Calculated properties

| Compound | Symmetry | Functional | Result |
|---|---|---|---|
| Ba4In2Te2S5 | P4/mbm | a photodiode's simulation (drift-diffusion, with HSE06's gap and AMSET on r²SCAN's bands) | photodiode cut-off frequency 1.98 GHz; η × f$_{3dB}$ 0.372 GHz; J$_{sat}$ 1204.8 A/cm²; QE (λ = 405 nm) 19 % |
| AgCuTiTe3 | C2/m | a photodiode's simulation (drift-diffusion, with HSE06's gap and AMSET on r²SCAN's bands) | photodiode cut-off frequency 14.37 GHz; η × f$_{3dB}$ 14.367 GHz; J$_{sat}$ 2698.3 A/cm²; QE (λ = 470 nm) 100 % |
| BiMgO3 | R3 | a photodiode's simulation (drift-diffusion, with HSE06's gap and AMSET on r²SCAN's bands) | photodiode cut-off frequency 0.60 GHz; η × f$_{3dB}$ 0.01 GHz; J$_{sat}$ 218.1 A/cm²; QE (λ = 355 nm) 1 % |